DFT results

When NaBeAs (P4/nmm) is calculated with DFT-PBEsol, the cell volume V (Z = 2) is 102.5 Å³.